{"compound": "Al2CS", "space_group": "I-42d", "method": "phonons at Γ and the response to a field (r2SCAN+rVV10)", "static permittivity, as AMSET was given it": 9.9, "polar phonon's effective energy [meV]": 72}